Computed values

With r2SCAN with HSE06 band edges, we obtain for Te vacancy in YCuTeS [P21/c] (in the growth that favours it most) (remark: further charges may be stable) a formation energy (charge +2, Fermi level at VBM) of 0.89 eV and a formation energy (charge 0, Fermi level at VBM) of 2.08 eV.